Calculated properties

MACE-MPA-0 (machine-learned potential) predicts that MgCd3Sc6Ag2 in I4mm has a conventional cell volume (24 atoms) of 521.3 Å³.
SCAN gives AuTe2I in Pmma a conventional cell volume (8 atoms) of 249.5 Å³.
HSE06+D3 predicts that (NH4)7Cu(NH3)(IO4)8 in P1 has a conventional cell volume of 912.0 Å³, a number of atoms in the cell of 80 and a volume per atom of 11.40 Å³.
PET-MAD-S 1.6 (machine-learned potential) predicts that Ir4BiSb3Se4 in R3 has a conventional cell volume (hexagonal axes) of 741.2 Å³ and a number of formula units Z of 3.
HSEsol gives SnNb2O6 in C2/c a conventional cell volume (Z = 4) of 454.3 Å³ and a volume per atom of 12.62 Å³.
r2SCAN+D3(BJ) predicts that CF4 in Cmc21 has a conventional cell volume of 244.8 Å³ and a number of formula units Z of 4.
hybrid DFT (HSE06) gives HfPtNiIn in F-43m a conventional cell volume of 266.0 Å³ and a number of atoms in the cell of 16.
PBEsol, at 300 K with vibrations, on the crystal relaxed again in that gives alpha-Co in P63/mmc a conventional cell volume (2 atoms) of 20.98 Å³.
DFT-PBE gives K8SeS3 in Pm-3m a conventional cell volume of 428.4 Å³ and a number of formula units Z of 1.
rVV10 predicts that Zr2SeTe3 in Pm has a conventional cell volume of 181.4 Å³ and a number of formula units Z of 1.
r2SCAN+U gives AgVF7 in C2 a conventional cell volume of 523.8 Å³ and a number of atoms in the cell of 36.
MACE-MPA-0 (machine-learned potential) gives Cu3Rh in P63/mmc a conventional cell volume of 101.2 Å³ and a number of formula units Z of 2.
DFT-PBE predicts that MgCd5S3Se3 in P3m1 has a conventional cell volume of 329.1 Å³, a number of formula units Z of 1 and a volume per atom of 27.43 Å³.
r2SCAN+rVV10 gives Ba2PdCl6 in P21/c a conventional cell volume of 501.1 Å³, a number of atoms in the cell of 18 and a volume per atom of 27.84 Å³.
DFT-PBEsol predicts that Pt3CuAl2 in P4/mmm has a conventional cell volume (6 atoms) of 83.30 Å³.
DFT (r2SCAN) gives Sc6Se2S in P21/c a conventional cell volume of 376.2 Å³ and a number of formula units Z of 2.
MACE-MPA-0 (machine-learned potential) gives Nb3Fe in P4/mmm a conventional cell volume of 66.23 Å³ and a number of formula units Z of 1.
DFT-PBEsol gives Ca4Ag3AuSb4 in Imm2 a conventional cell volume of 592.6 Å³ and a number of atoms in the cell of 24.
PBEsol+D3 predicts that Sn2Pb5Si in P3m1 has a conventional cell volume (8 atoms) of 284.5 Å³.
PET-OMat-S (machine-learned potential) predicts that RuIrSi4 in R-3m (remark: doubtful: it relaxed to a cell whose proportions differ from the given one's by over 8%) has a conventional cell volume (hexagonal axes) of 279.7 Å³ and a number of formula units Z of 3.
DFT-PBE predicts that ScAlP2 in P3m1 has a conventional cell volume (Z = 1) of 94.23 Å³.
DFT (r2SCAN) gives GdCd5 in Cmmm a conventional cell volume (12 atoms) of 277.0 Å³.
DFT (LDA) predicts that 1T-HfSe2 in P-3m1 has a conventional cell volume (3 atoms) of 69.50 Å³ and a volume per atom of 23.17 Å³.
DFT (r2SCAN) gives WO3 in P21/c a conventional cell volume (16 atoms) of 212.3 Å³ and a volume per atom of 13.27 Å³.
LAK gives Ta2NbN3 in P-6 a conventional cell volume of 70.38 Å³ and a number of atoms in the cell of 6.
DFT (r2SCAN) gives Ca2PtNiO6 in R-3 a conventional cell volume (hexagonal axes) of 328.0 Å³ and a number of atoms in the cell of 30.
MACE-MPA-0 (machine-learned potential) gives Pb4Sn2Se4TeS in Amm2 a conventional cell volume (24 atoms) of 723.3 Å³.
MACE-MPA-0 (machine-learned potential) predicts that SbAlO3 in R3m has a conventional cell volume (hexagonal axes, Z = 3) of 181.5 Å³.
r2SCAN+rVV10 gives ordered Mg0.5Cd0.5Sb2 in F222 a conventional cell volume of 739.2 Å³, a number of atoms in the cell of 24 and a volume per atom of 30.80 Å³.
DFT (r2SCAN) predicts that Ge4Si in P41212 has a conventional cell volume of 452.2 Å³ and a number of formula units Z of 4.
DFT (r2SCAN) predicts that CuAu3Zn in C2/c has a conventional cell volume of 311.4 Å³ and a number of formula units Z of 4.
hybrid DFT (HSE06) gives B3GaP4 in P3m1 a conventional cell volume of 108.2 Å³ and a number of formula units Z of 1.